Crystal & Symmetry & Case & Theory & Remark & Result \\
\hline
Na3SbS3 & P213 & - & DFT-r2SCAN & - & upper limit of the phonon spectrum 356 cm⁻¹; frequency of the uppermost LO branch as q → 0 355 cm⁻¹; centroid of the phonon DOS 156 cm⁻¹; ΘD from the first moment of the phonon DOS 300 K; width of the largest phonon bandgap 71 cm⁻¹; energy of zero-point lattice vibrations 29.1 meV per atom \\
Zn3InGaN4 & P-43m, No. 215 & - & DFT-r2SCAN & - & net magnetic moment μ 0.00 μB/atom \\
substitutional O on the As site at the ErAs(001)/GaAs(001) interface, As-terminated & - & 1.56×10¹⁴ cm⁻² & DFT-HSE06 & the Fermi level reaches a band edge; a lone dopant may differ; an idealized interface; the same calculation in r2SCAN failed its lab check on Si and Ge & n-type SBH 1.30 eV; barrier height for hole injection from the contact 0.05 eV \\
HfW2Fe9 & R-3m & - & DFT-r2SCAN & - & saturation magnetization 1.53 T; P(EF) 15 % \\
KBaAu2H6 & C2/c & - & DFT-r2SCAN & - & Drude plasma frequency 2.31 eV; rms electron group velocity at EF 3.52 ×10⁵ m/s; λ × ρ0 34.8 ×10⁻¹⁶ Ω m²; minimum plasma frequency 1.34 eV; largest principal plasma frequency 3.09 eV; resistivity scaling figure of merit ρλ for the best axis 21.2 ×10⁻¹⁶ Ω m² \\
S & R-3 & - & diffusion Monte Carlo on cohesion (with LDA's fixed nodes, against r2SCAN+rVV10) & - & DMC correction to E_coh -0.24 eV atom⁻¹ \\
AgCuIn2Te4 & I-4, No. 82 & - & r2SCAN+rVV10 & - & average net Bader charge per Ag atom 0.12 e; average net Bader charge per Cu atom 0.23 e; average net Bader charge per In atom 0.81 e; average net Bader charge per Te atom -0.49 e \\
Ag3Ga2AlSe6 (105) & I-4, No. 82 & GaSe termination above Se, AlSe, Ag, Se, Ag, GaSe, Se and AlSe, from the bulk band edges & DFT-r2SCAN & - & VBM depth below vacuum 5.79 eV \\
Sr3CaCuCo3O12 & Pm, No. 6 & - & r2SCAN+U & - & μ_Cu -0.22 Bohr magnetons \\
1T-PtS2 & P-3m1, No. 164 & - & DFT-r2SCAN & - & temperature coefficient of the conduction band edge at 300 K (fixed lattice) -0.18 meV/K; conduction band edge shift due to zero-point motion in a fixed cell -33 meV; phonon-induced CBM shift at T = 300 K in a fixed cell -66 meV \\
Ag11V6O26 & P-1, No. 2 & - & r2SCAN+U & - & shear modulus of elasticity 23 GPa; modulus of elasticity in tension 61 GPa \\
CoMnN & P4/mmm, No. 123 & - & DFT-r2SCAN & - & incompressibility 162 GPa \\
TaRhAu2 & Pmma, No. 51 & - & DFT-r2SCAN & - & nearest-neighbour bond length d(Ta–Rh) 2.61 Å; distance between nearest gold atoms 2.81 Å \\
monoclinic SrSiO3(11-1)/antifluorite K2S(110) heterojunction & - & - & r2SCAN+rVV10 with HSE06 band edges & - & valence band offset Ev(film) − Ev(substrate) -2.53 eV; conduction band offset Ec(film) − Ec(substrate) 0.572 eV \\
Cs2BaUSe4 & P2/m, No. 10 & - & r2SCAN+rVV10 shifted to the HSE06 gap & - & theoretical absorption onset relative to the band gap 0.33 eV; photon energy at which the direct absorption coefficient reaches 10 μm⁻¹ 3.29 eV; direct-transition absorption coefficient α(589 nm) 0.00 per μm; theoretical maximum power conversion efficiency of a 0.5 μm thick solar cell from direct absorption 8.4 % \\
pyrochlore Nd2Tc2O7 & - & T/K = 300 & DFT-r2SCAN & - & frequency ω at which the normalized cumulative κL reaches 50% 54 cm⁻¹; frequency ω at which the normalized cumulative κL reaches 90% 181 cm⁻¹ \\
SrCu2Te2 & P-3m1, No. 164 & - & r2SCAN+rVV10 & - & average net Bader charge per Sr atom 1.43 e; average net Bader charge per Cu atom 0.22 e; average net Bader charge per Te atom -0.93 e \\
Ca3Mn2Si4O14 & C2/c & at 600 K & r2SCAN+U & - & frequency ω at which the normalized cumulative κL reaches 50% 89 cm⁻¹; frequency ω at which the normalized cumulative κL reaches 90% 518 cm⁻¹ \\
K2MnGeCl6 & P-1, No. 2 & - & DFT-HSE06 & - & theoretical E_gap 3.75 eV \\
C5H5Cl2N3 & Iba2, No. 45 & - & r2SCAN+rVV10 shifted to the HSE06 gap & - & photon energy at which the direct absorption coefficient reaches 1 μm⁻¹ 3.82 eV; theoretical absorption onset relative to the band gap 0.16 eV; photon energy at which the direct absorption coefficient reaches 10 μm⁻¹ 3.88 eV; direct-transition absorption coefficient α(589 nm) 0.00 per μm; theoretical maximum power conversion efficiency of a 0.5 μm thick solar cell from direct absorption 0.2 % \\
Zr3Fe8Sn & R3m, No. 160 & - & DFT-r2SCAN & - & logarithmic derivative of the magnetic moment with respect to volume 0.98; inverse volume compressibility 143 GPa \\
Y3InO & Pm-3m, No. 221 & - & LDA (VWN) & - & DOS within ~0.4 eV of EF 0.643 states/eV per atom \\
MoN2 & P63/mmc, No. 194 & - & DFT-r2SCAN & - & absolute value of eQV_zz/h at the nitrogen nucleus 3.32 MHz; highest pure quadrupole resonance frequency of nitrogen 2.49 MHz \\
KFeMo2O8 & P-3m1 & - & r2SCAN+U & - & Mo-site Vzz 1.68 ×10²¹ V/m²; asymmetry parameter of the electric field gradient at Mo 0.01; absolute value of eQV_zz/h at the molybdenum nucleus 0.893 MHz; highest pure quadrupole resonance frequency of molybdenum 0.268 MHz \\
Na3Ce2AcS6 & C2/m, No. 12 & - & r2SCAN+rVV10 shifted to the HSE06 gap & - & RI (λ = 589 nm, ⊥ ab plane) 2.04; nb(589 nm) 2.15; n (E ∥ a, λ = 589 nm) 2.16 \\
BaMgAu4Zn2 & R-3m, No. 166 & - & DFT-r2SCAN & - & reflectance dip wavelength 500 nm; reflectance R(λ_dip) 55 % \\
MgCdTe2 (001) & Amm2, No. 38 & half a plane of Mg termination above Te, from the bulk band edges & DFT-HSE06 & - & CBM depth below vacuum 4.16 eV \\
In2Al3As3P2 & R3m & +1% biaxial strain in the (0001) plane & SevenNet-l3i5 (machine-learned potential) & - & E_strain 1.946 meV per atom; average in-plane stress (tensile positive) 1.247 GPa \\
YSc2Pd9 & P4/mmm & - & DFT-r2SCAN & - & Y 4d orbital occupancy per atom 2.0; centroid of the occupied Y 4d PDOS (EF = 0) -2.80 eV; Sc 3d orbital occupancy per atom 1.7; centroid of the occupied Sc 3d PDOS (EF = 0) -2.57 eV; Pd 4d orbital occupancy per atom 9.3; centroid of the occupied Pd 4d PDOS (EF = 0) -2.65 eV \\
Na2TlSbCl6 & R3, No. 146 & - & r2SCAN+rVV10 & - & E_f -1.51 eV atom⁻¹ \\
Mg2GeSe4 & Pnma, No. 62 & Al substitutional on Ge (AlGe) & r2SCAN with HSE06 band edges & further charges may be stable & zero-phonon line (ZPL) for electron capture at q = 0 1.94 eV; structural relaxation energy after a defect of charge 0 captures an electron 0.51 eV; ⟨ħω⟩ (e⁻ capture, initial q = 0) 28 meV; Huang–Rhys factor (lower bound) for electron capture in the 0 charge state 18.0; classical barrier for nonradiative electron capture in the 0 charge state 1.02 eV; luminescence peak if a centre of charge 0 captures an electron radiatively 1.44 eV \\
CuAu-I ordered InGaAs2 & P-4m2, No. 115 & Be-Zn pair (BeGa–ZnGa), atomically ordered alloy & DFT-r2SCAN & - & relative energy of the most stable configuration found at 5.87 Å separation (q = -2, closest pair set to zero) -0.07 eV; relative energy of the most stable configuration found at 5.92 Å separation (q = -2, closest pair set to zero) -0.08 eV \\